Calculated properties

crystal	symmetry	system	functional	remark	result
SrHN	Cmcm	-	DFT (PBEsol)	doubtful	⟨ε_∞⟩ 4.529; static refractive index n(0) averaged over directions 2.128
triclinic ordered AgTe0.25S1.75	P1, #1	-	DFT (PBEsol)	doubtful	⟨ε_∞⟩ 9.761; static refractive index n(0) averaged over directions 3.124
rhombohedral As1 Ba3 H3 P2 Zn3	R3, #146	-	r2SCAN+D3(BJ)	-	⟨ε_∞⟩ 8.951; static refractive index n(0) averaged over directions 2.992
rhombohedral ordered Ga0.4Al0.6Sb	R3m, #160	under 4 GPa pressure	r2SCAN meta-GGA	doubtful	⟨ε_∞⟩ 11.36; static refractive index n(0) averaged over directions 3.370
monoclinic C3 Mg2 N6 Zn1	C2/m, #12	-	AM05	-	⟨ε_∞⟩ 3.794; static refractive index n(0) averaged over directions 1.948
NaLiTiTeO6	R3	-	r2SCAN+D3(BJ)-ATM	-	⟨ε_∞⟩ 3.704; static refractive index n(0) averaged over directions 1.924; linear birefringence (e-ray index minus o-ray index) -0.356